First-principles data

- Be2MgTe3 in Cmc21, temperature: 900, bands: hse06, carriers: electrons, doping: 19: r2SCAN's bands fitted to HSE06's (with spin-orbit coupling) SOC-included HSE06 gap of the input bands 2.85 eV
- CuTlS in P4/nmm, temperature: 900, bands: hse06, carriers: electrons, doping: 19: r2SCAN's bands fitted to HSE06's (with spin-orbit coupling) SOC-included HSE06 gap of the input bands 0.67 eV